Calculations on rhombohedral Sc$_{2}$Pt$_{3}$Al in R$\bar{3}$m, No. 166 with r2SCAN yield an absorption cross section per particle volume (C$_{abs}$/V) for a small sphere immersed in water, 400 to 700 nm of 15 μm²/μm³ and an absorption cross section per particle volume (C$_{abs}$/V) for a small sphere immersed in water, 700 to 1350 nm of 4.6 μm²/μm³.
Calculations on Sr(AsF6)F in P-1 with r2SCAN yield a compression modulus of 34 GPa.
Calculations on monoclinic CsAgHBr$_{3}$ in C2/m, No. 12 with r²SCAN+rVV10 yield an energy above the hull (EAH) of 84 meV atom⁻¹, a cohesion energy of 2.65 eV/atom and a mass density of 4.28 g cm⁻³.
Calculations on Ag5ScF8 in C2/m with r2SCAN yield a CBM effective mass of 0.55 m0.
With PBEsol, we obtain for cubic TaV$_{3}$C$_{4}$ in Pm$\bar{3}$m, No. 221 an atomic volume of 9.4 Å³/atom.
With r2SCAN, we obtain for matlockite-type SrClF in P4/nmm an electron DOS mass m$_{de}$ of 0.58 m0, a conduction-band effective DOS at 300 K of 1.1e+19 cm⁻³, an E$_{CB2}$ − E$_{CB1}$ of 0.52 eV, a hole effective mass m$_{h}$* of 5.7 m0, a valence-band density-of-states effective mass of 9.5 m0 and a valence band effective density of states N$_{v}$ at 300 K of 7.3e+20 cm⁻³.
With r2SCAN, we obtain for orthorhombic Ni$_{4}$CuAl$_{3}$ in Cmmm, No. 65 a total magnetic moment per atom of 0.00 μB per atom.
Calculations on tetragonal Li$_{2}$SrPaF$_{8}$ in I$\bar{4}$, No. 82 with r2SCAN yield an electron DOS mass m$_{de}$ of 28 m0, a conduction-band effective DOS at 300 K of 3.6e+21 cm⁻³, a CB1–CB2 separation within the CBM spin channel of 0.11 eV, an energy offset to the CBM of the other spin channel of 0.65 eV, a valence-band density-of-states effective mass of 32 m0 and a valence band effective density of states N$_{v}$ at 300 K of 4.5e+21 cm⁻³.
With optPBE-vdW, we obtain for a Nb substitutional on Ru in cubic RuO$_{2}$ in Pa$\bar{3}$, No. 205 (1 in 8) a density of electronic states g(E) within roughly 0.4 eV on either side of the Fermi level of 0.635 states/eV per atom.
Calculations on the 2D heterostructure HfSeS/PtSeTe with r²SCAN+rVV10 with HSE06 band edges (remark: unreliable, as it has next to no gap) yield a conduction band lineup (HfSeS measured from PtSeTe) of -0.920 eV.
Calculations on monoclinic CsInCl$_{2}$ in C2/c, No. 15 with PET-OMat-S (machine-learned potential) (remark: doubtful: it relaxed to a cell whose proportions differ from the given one's by over 8%) yield a lowest zone-centre optic mode frequency (negative when imaginary) of 22.31 cm^-1.
With r²SCAN+rVV10, we obtain for triclinic C$_{13}$H$_{10}$N$_{2}$O$_{8}$ in P$\bar{1}$, No. 2 a N 2p electron count per atom (filled states) of 3.6 and an occupied N 2p band centre relative to the VBM of -5.97 eV.
Calculations on Fe2RhAl4 in P2/m with r2SCAN yield an atomic volume of 14.1 Å³/atom.
With HSE06 with spin-orbit coupling where it matters, averaged at 300 K, over all directions, we obtain for orthorhombic Ba$_{4}$Sr$_{4}$PbFe$_{4}$Hf$_{2}$O$_{16}$Br$_{6}$ in Pmna, No. 53 (remark: without spin-orbit coupling) a HSE06 mean hole effective mass m$_{h}$* of 0.35 m0.
Calculations on cubic PtSiS in P2$_{1}$3, No. 198 with r2SCAN yield a ΔE$_{f}$ of -0.79 eV/atom.
With r²SCAN+rVV10, we obtain for the orthorhombic BaTiO$_{3}$(100)/tetragonal SrO$_{2}$(001) interface an ideal work of separation of 0.69 J m⁻².
Calculations on orthorhombic Sr$_{4}$SbCl$_{5}$ in Immm, No. 71 with r²SCAN+D3(BJ)-ATM yield a lowest zone-centre optic mode frequency (negative when imaginary) of 49.83 cm^-1, an average high-frequency dielectric constant of 3.665 and a long-wavelength refractive index n$_{∞}$ averaged over polarisation directions of 1.914.
Calculations on trigonal CsCrOsO$_{6}$ in P312, No. 149 with r2SCAN yield a Cr-projected spin moment magnitude from a calculation with spin-orbit coupling of 1.97 Bohr magnetons.
Calculations on monoclinic IrSe$_{2}$F in C2/m, No. 12 (at 600 K) with r2SCAN yield a heat-carrier mean free path (median) of 36 nm, a median heat-carrier speed of 2.2 km/s and a thermal-conductivity-weighted median phonon lifetime of 15 ps.
With r²SCAN with HSE06 band edges, we obtain for a Se-on-Cd antisite defect in orthorhombic CdBeSe$_{2}$ in Pna2$_{1}$, No. 33 a zero-phonon line energy E$_{ZPL}$ for capture of a hole by the defect with charge -1 of 1.80 eV, an E$_{rel}$ (h⁺ capture at q = -1) of 0.83 eV, an average phonon energy for hole capture in charge state -1 of 20 meV, a S (Huang–Rhys, lower bound) for h⁺ capture at q = -1 of 41.0, a classical activation barrier to radiationless hole capture at a centre of charge -1 of 0.29 eV and a luminescence band maximum for radiative capture of a hole by the defect with charge -1 of 0.97 eV.
With r²SCAN+rVV10, we obtain for triclinic HgAsP in P$\bar{1}$, No. 2 a Hg 5d electron count per atom (filled states) of 10, a centroid of the occupied Hg 5d PDOS (E$_{F}$ = 0) of -7.13 eV, an As 4s electron count per atom (filled states) of 1.8, a centroid of the occupied As 4s PDOS (E$_{F}$ = 0) of -11.11 eV, an As 4p electron count per atom (filled states) of 3.3 and a centroid of the occupied As 4p PDOS (E$_{F}$ = 0) of -4.31 eV.
Calculations on tetragonal Sc$_{3}$TiAl$_{4}$ in P4/mmm, No. 123 with r2SCAN yield an optical reflectivity R at 450 nm of 54 %, an optical reflectivity R at 550 nm of 58 %, an optical reflectivity R at 633 nm of 59 % and an optical reflectivity R at 650 nm of 59 %.
Calculations on rhombohedral Y$_{2}$Fe$_{7}$ in R$\bar{3}$m, No. 166 with r2SCAN yield a compression modulus of 109 GPa.
With r2SCAN, we obtain for orthorhombic Sc$_{3}$GaO$_{6}$ in Cmc2$_{1}$, No. 36 a mean Bader effective charge Q$_{B}$ of Sc of 2.11 e, a mean Bader effective charge Q$_{B}$ of Ga of 1.87 e and a mean Bader effective charge Q$_{B}$ of O of -1.37 e.
Calculations on monoclinic Ba$_{3}$SrZn$_{4}$In$_{4}$ in Pm, No. 6 with PET-OMAD-S (machine-learned potential) yield a compression modulus of 33 GPa.
With SOGGA, we obtain for monoclinic NiPd$_{7}$B$_{4}$ in Cm, No. 8 (-0.8% uniaxial strain along [001]) a density of electronic states g(E) within roughly 0.4 eV on either side of the Fermi level of 0.294 states/eV per atom.
With r²SCAN+rVV10, we obtain for Ba6RhP2I3 in C2/m an atomic volume of 38.8 Å³/atom.
With r²SCAN+rVV10, we obtain for monoclinic ErCl$_{3}$ in C2/m, No. 12 (at 300 K) a median speed of heat-carrying phonons along the highest-κ direction of 1.3 km/s and a median phonon scattering time for heat-carrying modes in the direction of best heat conduction of 8.0 ps.
With r2SCAN, we obtain for CrMnFe6 in R-3m an optical reflectivity R at 450 nm of 57 %, an optical reflectivity R at 550 nm of 59 %, an optical reflectivity R at 633 nm of 61 % and an optical reflectivity R at 650 nm of 60 %.
Calculations on InAlSb2 in R3m with r²SCAN+rVV10 and r²SCAN yield a frequency of the most intense Raman mode of 186 cm^-1, a percentage share of the strongest Raman line in the spectrum's area of 28, a scattering efficiency of the most intense Raman band of 2700 ×10⁻⁹ per cm per sr, a total Raman scattering efficiency of 9500 ×10⁻⁹ per cm per sr and a mean ε$_{∞}$ of 12.01.
Calculations on free holes in rhombohedral LiYS$_{2}$ in R$\bar{3}$m, No. 166 with r²SCAN + SOC yield a Seebeck coefficient (1e+18 cm⁻³ doping, 900 K) of 711 μV/K, a Seebeck coefficient (1e+19 cm⁻³ doping, 900 K) of 513 μV/K, a Seebeck coefficient (1e+20 cm⁻³ doping, 900 K) of 318 μV/K and a Seebeck coefficient (1e+21 cm⁻³ doping, 900 K) of 153 μV/K.
With r2SCAN, we obtain for trigonal AgMgGaF$_{6}$ in P$\bar{3}$1c, No. 163 an electron effective mass in the ab plane of 0.55 m0 and an effective electron mass in the c direction of 0.54 m0.